Calculated properties

compound, space group, system, functional, electronic heat capacity coefficient γ [mJ/(mol K²)]
Al₄AuNiSr₂, "Amm2, no. 38", under biaxial strain of -3% in the (001) plane, PBEsol+DMFT, 9.632
Ni₂SnSeS₂, "C2/m, no. 12", -, PBEsol+DMFT, 17.910